Computed values

MACE-MPA-0 (machine-learned potential) predicts that CaAuMnSi2 (space group I-4m2, No. 119) has a unit-cell volume of 179.2 Å³, a number of atoms in the cell of 10 and a volume per atom of 17.92 Å³.
r2SCAN gives perovskite YbCoO3 a unit-cell volume of 200.6 Å³ and a number of atoms in the cell of 20.
r2SCAN predicts that Sc2ZrO5 (space group P31m, No. 157) has a unit-cell volume of 284.6 Å³ and a number of formula units Z of 3.
HSEsol gives AuMg3Zn2 (space group Amm2, No. 38) a unit-cell volume of 205.5 Å³, a number of atoms in the cell of 12 and a volume per atom of 17.13 Å³.
MACE-MPA-0+D3(BJ) (machine-learned potential) predicts that La3YAl4O12 (space group Im-3m, No. 229) has a unit-cell volume (40 atoms) of 427.2 Å³ and a volume per atom of 10.68 Å³.
r2SCAN+SOC gives Ca3Cd2Al (space group P4/mmm, No. 123) a unit-cell volume (Z = 1) of 162.3 Å³ and a volume per atom of 27.05 Å³.
r2SCAN+U+rVV10 gives NaBiMnCl6 (space group P-31c, No. 163) a unit-cell volume (Z = 2) of 467.3 Å³.
LDA gives InGaAsSb (space group Pmm2) a unit-cell volume of 110.9 Å³ and a number of formula units Z of 1.
r2SCAN predicts that Mg2ZnCdO4 (space group P-1, No. 2) has a unit-cell volume (16 atoms) of 166.9 Å³ and a volume per atom of 10.43 Å³.
PBEsol gives B20-type MnGe a unit-cell volume of 102.6 Å³ and a number of formula units Z of 4.
r2SCAN gives Sr2AgCd2V3O12 (space group I4_1/acd, No. 142) a unit-cell volume (160 atoms) of 2206 Å³.
PET-OMat-S (machine-learned potential) predicts that Rh4SiP (space group R-3m, No. 166) has a unit-cell volume (hexagonal axes) of 260.3 Å³ and a number of formula units Z of 3.